Compound, Symmetry, Functional, Remark, Result
intermetallic ScMnZn4, #216, DFT-r2SCAN, -, principal component of the electric field gradient at the scandium site -0.51 ×10²¹ V/m²; (V_xx − V_yy)/V_zz at the Sc site 0.00; magnitude of C_Q(Sc) 2.71 MHz; frequency of the uppermost Sc NQR line 0.580 MHz; principal component of the electric field gradient at the manganese site -0.29 ×10²¹ V/m²; (V_xx − V_yy)/V_zz at the Mn site 0.00
Ti2FeIr2CuIn2, P-4m2, DFT-r2SCAN, -, N(E_F) with SOC 0.55 per eV per atom
In3SeBr7, #156, r²SCAN + SOC, -, r²SCAN bandgap including SOC 2.47 eV
intermetallic MnFeSn, #62, DFT-HSE06, -, atomic volume 17 A^3/atom
K2VCl4F2, #12, r²SCAN+U, -, energy separation to the next valence band of the same spin 0.10 eV
intermetallic LaCoAl, #12, DFT-r2SCAN, -, interband contribution to ε_2 at 0.5 eV 51; interband contribution to ε_2 at 0.75 eV 41; interband contribution to ε_2 at 1 eV 31; interband contribution to ε_2 at 1.25 eV 27; interband contribution to ε_2 at 1.5 eV 22; interband contribution to ε_2 at 2 eV 19
MnBiS2Br, #12, DFT (LDA), not the ground state, maximum local spin moment 4.544 μ_B
intermetallic Sc2HfRu3, #123, DFT-r2SCAN, -, λ_dip (reflectance) 700 nm; reflectivity at the dip 39 %